First-principles data

TiPt8 (I4/mmm) by Ziman's formula (on r2SCAN's electron-phonon coupling, with PBEsol's spin-orbit correction) -> r2SCAN phonon-limited temperature coefficient of resistivity α at 300 K with any correction for spin-orbit coupling 0.351 % per K